Calculated properties

ZrSi2O6 in C2 by PET-MAD-S 1.6 (machine-learned potential) => unit cell volume (Z = 2) 280.1 Å³